Computed values

MgHg₂CdS₄ (I-42m) was studied in r2SCAN, where its temperature derivative of the conduction band minimum energy at 300 K without thermal expansion equals -0.05 meV/K, its CBM ZPR (fixed lattice) equals -34 meV and its fixed-lattice ΔE_CBM(300 K) equals -39 meV.